{"compound": "CuMo6Te6", "space_group": "C2/m", "method": "r²SCAN+rVV10", "volume [A^3/atom]": 24.5}
{"compound": "Na2PdH6 (sodium palladium hydride)", "space_group": "Fm-3m", "method": "MS1", "volume [A^3/atom]": 10.7}